r2SCAN+rVV10 run on hexagonal WC(10-10) covered by tetragonal LaOF(001) (remark: this method missed its lab check) finished: film's through-thickness static dielectric constant κ = 10.7